First-principles data

With r2SCAN, we obtain for FeMoN2 (P6_3/mmc, hexagonal) an average QTAIM atomic volume of Fe of 8.8 Å³, an average QTAIM atomic volume of Mo of 10.3 Å³ and an average QTAIM atomic volume of N of 9.9 Å³.